DFT results

We ran PBEsol on tetragonal Na₂SnPbI₆ (#123) and found that its unit cell volume (10 atoms) is 467.7 Å³. When Mg5Rh2Pd (Immm) is calculated with LDA, the unit cell volume is 247.2 Å³, the number of formula units Z is 2 and the volume per atom is 15.45 Å³.